Calculated properties

crystal; symmetry; functional; volume per atom [Å3/atom]
SrCaSc4O8; F-43m; r2SCAN; 13.7
Mg4PdAl; I422; LDA; 18.7